Simulation summary

Compound  Symmetry  Method  Result
Y4Pt3Pd  P4/mmm  PBEsol  unit cell volume (Z = 1) 164.8 Å³
Al3NZr5  P6_3/mcm  r2SCAN  unit cell volume 331.0 Å³; number of atoms in the cell 18
P2Pd8Sb  C2/m  r2SCAN  unit cell volume 335.7 Å³; number of formula units Z 2; volume per atom 15.26 Å³
AgLuSe2  P2_12_12_1  PET-OMat-S+D3(BJ) (machine-learned potential)  unit cell volume (Z = 4) 367.0 Å³
Cu3Cl4  P-43m  r2SCAN  unit cell volume 146.4 Å³; number of formula units Z 1
IrCoNi2Al4  Cm  PET-OMat-S (machine-learned potential)  unit cell volume (32 atoms) 399.1 Å³; volume per atom 12.47 Å³
Ag2Se  Fm-3m  PBEsol+D3(BJ)  unit cell volume 238.7 Å³; number of atoms in the cell 12
As3SSc4  Cmmm  HSE06  unit cell volume (Z = 2) 315.2 Å³
Fe5Cu3  I4/mmm  PBE  unit cell volume (Z = 2) 189.9 Å³
Pb4CaTe5  I4/mmm  r2SCAN  unit cell volume (Z = 2) 690.2 Å³
YRu2P2  Fmmm  r²SCAN-L  unit cell volume (Z = 4) 314.0 Å³
BeNaP  P6_3/mmc  PET-OMat-S+D3(BJ) (machine-learned potential)  unit cell volume 97.47 Å³; number of formula units Z 2
BaO3Si  Amm2  PBEsol  unit cell volume 131.5 Å³; number of formula units Z 2; volume per atom 13.15 Å³
BrClPY2  P3m1  r²SCAN+rVV10  unit cell volume 129.3 Å³; number of atoms in the cell 5
ordered Hf1.5Zr0.5CN  P4mm  MACE-MPA-0 (machine-learned potential)  unit cell volume 97.74 Å³; number of atoms in the cell 8; volume per atom 12.22 Å³
MnFe53  R32  r2SCAN  unit cell volume (hexagonal axes) 1986 Å³; number of atoms in the cell 162; volume per atom 12.26 Å³
CdS4Zn3  Cm  WC  unit cell volume 334.3 Å³; number of formula units Z 2
Fe3Pd2  I4/mmm  r2SCAN  unit cell volume 134.4 Å³; number of formula units Z 2; volume per atom 13.44 Å³
Cu2O4Pd  P-1  r2SCAN  unit cell volume 73.57 Å³; number of atoms in the cell 7; volume per atom 10.51 Å³
HgTe3  Im-3m  r²SCAN+rVV10  unit cell volume 237.9 Å³; number of formula units Z 2
Ru3WGe4  R3  PET-OMat-S (machine-learned potential)  unit cell volume (hexagonal axes, Z = 3) 360.3 Å³
CuInSn  R-3m  HSE06  unit cell volume (hexagonal axes) 391.4 Å³; number of formula units Z 6
AgBaPdSr  F-43m  r2SCAN  unit cell volume (16 atoms) 471.5 Å³
AsW  I4_1md  PBEsol  unit cell volume (Z = 4) 128.2 Å³